DFT results

| crystal | space group | system | method | remark | result |
|---|---|---|---|---|---|
| Cu2MgSiSeS3 | Cm | Mn-for-Mg substitution (MnMg), in the growth regime where the defect forms most readily | r²SCAN with HSE06 band edges | - | E_form at the VBM (q = -1) 2.63 eV; E_form at the VBM (q = -2) 5.87 eV |
| Li2In2SiSe6 | Cc | P on Si's site, in the growth that favours it most | r²SCAN+rVV10 with HSE06 band edges | further charges may be stable | E_form at the VBM (q = +1) -0.82 eV; E_form at the VBM (q = -1) 3.54 eV; E_form at the VBM (q = -2) 6.46 eV; E_form at the VBM (q = -3) 8.89 eV |